1. tetragonal intermetallic Gd8MgZn (space group P4/mmm, No. 123): PBE unit cell volume 300.7 Å³, number of formula units Z 1